At the r2SCAN+rVV10 with HSE06 band edges level, magnesium-site aluminum (Al_Mg) in Cu2 Ge1 Mg1 Te4 [I-42m, no. 121] (growth conditions most conducive to defect formation) shows an E_form at the VBM (q = +1) of -0.11 eV and an E_form at the VBM (q = 0) of 0.74 eV. According to r²SCAN, Mg2 Sr1 [Imma, no. 74] has a ΔEf of 0.0 eV per atom. Experiment gives Mg2 Sr1 (MgZn2 type (C14), P63/mmc) a formation enthalpy of -21.3 kJ/mol (298 K). According to PET-OMAD-S (machine-learned potential), Al1 B1 Ga1 In1 Sb4 [Pm, no. 6] has a lowest ω_opt(Γ) (< 0 if imaginary) of 32.40 1/cm. According to r²SCAN, Ni2InTe [Pbcm] has a CIE L* of 78, a redness (a*) of 0.00, a b* of 5 and a C* of 5. At the r²SCAN level, Ag1 Mg2 Pt1 [Fm-3m, no. 225] shows a phonon energy ħω below which 50% of the resistivity ρ(77 K) arises of 8.7 meV. According to r²SCAN, Au1 Sc1 Sn1 [P6_3mc, no. 186] has a free-carrier plasma frequency of 1.48 eV, a Fermi velocity vF (rms) of 3.37 ×10⁵ m/s, a ρ0λ product of 97.5 ×10⁻¹⁶ Ω m², a smallest principal plasma frequency of 1.03 eV, a maximum plasma energy ħω_p of 1.66 eV and a resistivity scaling figure of merit ρλ for the best axis of 83.0 ×10⁻¹⁶ Ω m². At the GGA-PBEsol level, Na3 P1 S3 [R3m, no. 160] (remark: without LO-TO splitting) shows a highest Γ-point phonon frequency of 448 1/cm. According to OFR2, Ag4 Sb1 Sn1 [P4/mmm, no. 123] ((110) plane strained biaxially by +1%) has an average volume per atom of 20 Å3/atom. According to HSE, a missing tin atom (v_Sn) in Al1 Cu1 Se4 Sn1 [I-4, no. 82] (remark: further charges may be stable) has a (0/2-) defect level above the top of the valence band of 1.49 eV and a (0/2-) defect level below the bottom of the conduction band of 0.09 eV. According to PET-OMAD-S (machine-learned potential), Cu1 Mo1 Ti2 [Fm-3m, no. 225] (remark: without LO-TO splitting) has a highest Γ-point phonon frequency of 259 1/cm. At the r²SCAN level, Pt1 S1 Se2 Y4 [P2/m, no. 10] shows an electronic density of states at the Fermi level N(EF) of 0.50 per eV per atom. According to r2SCAN+U, a random solid solution of Ba2V0.5Fe0.5O4 [P2_1/c, no. 14] has an average sphere-integrated spin moment magnitude per Fe atom of 3.66 μB and an average sphere-integrated spin moment magnitude per O atom of 0.09 μB. According to r²SCAN, Eu3 Na1 O12 Ti4 [Pm, no. 6] has a ΔEf of -3.4 eV per atom. According to r²SCAN, O7 P2 Si1 [P2_1/c, no. 14] has an rms displacement u_rms of Si along [100] at T = 298 K of 0.051 Å, a √⟨u_b²⟩ of Si at 298 K of 0.057 Å, a square root of the c-axis mean-square displacement (MSD) of Si at 298 K of 0.055 Å, an rms displacement u_rms of P along [100] at T = 298 K of 0.049 Å, a √⟨u_b²⟩ of P at 298 K of 0.051 Å and a square root of the c-axis mean-square displacement (MSD) of P at 298 K of 0.050 Å. According to r²SCAN, Ga1 Ni4 Ta1 [C2/m, no. 12] has an electronic density of states at the Fermi level N(EF) of 0.43 per eV per atom. According to r²SCAN, Ta2Ge [I4/mcm] has an average volume per atom of 17 Å3/atom.